Computed values

Formula & Space group & Method & Remark & Result \\
\hline
CsSnI2Br perovskite & P4/mmm & DFT (PBEsol) & - & unit cell volume 219.7 Å³; number of atoms in the cell 5; volume per atom 43.94 Å³ \\
orthorhombic CsSnH & Ama2 & DFT-LDA & - & unit cell volume (12 atoms) 367.5 Å³ \\
tetragonal Rh6CuNiAl4 & I4/mmm & DFT (PBEsol) & - & unit cell volume (Z = 2) 309.1 Å³ \\
orthorhombic MnFePt2 & Pmmm & DFT (PBE) & not the ground state & unit cell volume (Z = 1) 58.01 Å³ \\